DFT results

r2SCAN meta-GGA predicts that CdPt3O6 in Cmmm (at 600 kelvin) has a cubic forces at classical thermal displacements percent of harmonic of 17, a four phonon percent of heat carrying phonons scattering of 11 and a tunnelling percent of conductivity of 1. r2SCAN+rVV10 gives ordered In0.5Al0.5Sb in P-4m2 (at 300 kelvin) a cubic forces at classical thermal displacements percent of harmonic of 17, a four phonon percent of heat carrying phonons scattering of 17 and a tunnelling percent of conductivity of 0.00. r2SCAN+rVV10 predicts that LaGaSe2 in Cm (at 300 kelvin) has a cubic forces at classical thermal displacements percent of harmonic of 19, a four phonon percent of heat carrying phonons scattering of 6 and a tunnelling percent of conductivity of 5. r2SCAN meta-GGA gives CaLa2ZrO6 in R3 (at 600 kelvin) a cubic forces at classical thermal displacements percent of harmonic of 21, a four phonon percent of heat carrying phonons scattering of 8 and a tunnelling percent of conductivity of 21. r2SCAN meta-GGA gives indium orthoniobate in Pnc2 (at 600 kelvin) a cubic forces at classical thermal displacements percent of harmonic of 20, a four phonon percent of heat carrying phonons scattering of 7 and a tunnelling percent of conductivity of 13. r2SCAN+rVV10 predicts that Ba4Sb2O in I4mm (at 300 kelvin) has a cubic forces at classical thermal displacements percent of harmonic of 19, a four phonon percent of heat carrying phonons scattering of 9 and a tunnelling percent of conductivity of 8. r2SCAN meta-GGA predicts that CaLu2O4 in Cmcm (at 600 kelvin) has a cubic forces at classical thermal displacements percent of harmonic of 21, a four phonon percent of heat carrying phonons scattering of 18 and a tunnelling percent of conductivity of 16. r2SCAN meta-GGA predicts that Sr3Ga4O9 in P-1 (at 600 kelvin) has a cubic forces at classical thermal displacements percent of harmonic of 25, a four phonon percent of heat carrying phonons scattering of 26 and a tunnelling percent of conductivity of 44. r2SCAN meta-GGA gives CuPdTeO6 in C2/c (at 600 kelvin) a cubic forces at classical thermal displacements percent of harmonic of 19, a four phonon percent of heat carrying phonons scattering of 18 and a tunnelling percent of conductivity of 9. r2SCAN meta-GGA gives Gadox (gadolinium oxysulphide) (at 300 kelvin) a cubic forces at classical thermal displacements percent of harmonic of 15, a four phonon percent of heat carrying phonons scattering of 4 and a tunnelling percent of conductivity of 1. r2SCAN meta-GGA gives BaCa2V2O8 in R-3 (at 300 kelvin) a cubic forces at classical thermal displacements percent of harmonic of 15, a four phonon percent of heat carrying phonons scattering of 13 and a tunnelling percent of conductivity of 18. r2SCAN meta-GGA gives BaNi2S4 in P21/m (at 300 K) a cubic forces at classical thermal displacements percent of harmonic of 17, a four phonon percent of heat carrying phonons scattering of 5 and a tunnelling percent of conductivity of 3. r2SCAN meta-GGA predicts that Sr4GaRuO8 in Cmmm (at 300 kelvin) has a cubic forces at classical thermal displacements percent of harmonic of 15, a four phonon percent of heat carrying phonons scattering of 13 and a tunnelling percent of conductivity of 10. r2SCAN+U predicts that RbFe(SO4)2 in P-3 (at 300 kelvin) has a cubic forces at classical thermal displacements percent of harmonic of 14. r2SCAN meta-GGA gives SrAgP in P63/mmc (at 300 K) a cubic forces at classical thermal displacements percent of harmonic of 21, a four phonon percent of heat carrying phonons scattering of 17 and a tunnelling percent of conductivity of 2. r2SCAN meta-GGA predicts that Sr2AgSbO6 in P21/c (at 300 K) has a cubic forces at classical thermal displacements percent of harmonic of 17, a four phonon percent of heat carrying phonons scattering of 11 and a tunnelling percent of conductivity of 9. r2SCAN meta-GGA gives Mg2ScCr3S8 in R-3m (at 600 K) a cubic forces at classical thermal displacements percent of harmonic of 23, a four phonon percent of heat carrying phonons scattering of 10 and a tunnelling percent of conductivity of 5. r2SCAN+rVV10 predicts that BaYAgSe2S in Cmcm (at 600 kelvin) has a cubic forces at classical thermal displacements percent of harmonic of 29, a four phonon percent of heat carrying phonons scattering of 16 and a tunnelling percent of conductivity of 12. r2SCAN meta-GGA predicts that CuPt-ordered InGaP2 in R3m (at 300 K) has a cubic forces at classical thermal displacements percent of harmonic of 16, a four phonon percent of heat carrying phonons scattering of 20 and a tunnelling percent of conductivity of 0.00. r2SCAN meta-GGA gives magnesium monoxide in R-3m (at 600 kelvin) a cubic forces at classical thermal displacements percent of harmonic of 19, a four phonon percent of heat carrying phonons scattering of 19 and a tunnelling percent of conductivity of 15. r2SCAN meta-GGA gives CdSO4 in Cmcm (at 300 K) a cubic forces at classical thermal displacements percent of harmonic of 12. r2SCAN+U gives Mg2MoO4 in P4122 (at 600 kelvin) a cubic forces at classical thermal displacements percent of harmonic of 22, a four phonon percent of heat carrying phonons scattering of 5 and a tunnelling percent of conductivity of 11. r2SCAN meta-GGA gives vuagnatite (CaAlSiO4(OH)) (at 600 kelvin) a cubic forces at classical thermal displacements percent of harmonic of 19, a four phonon percent of heat carrying phonons scattering of 8 and a tunnelling percent of conductivity of 23. r2SCAN meta-GGA gives Cd2GeP4 in Pnma (at 600 kelvin) a cubic forces at classical thermal displacements percent of harmonic of 24, a four phonon percent of heat carrying phonons scattering of 16 and a tunnelling percent of conductivity of 8.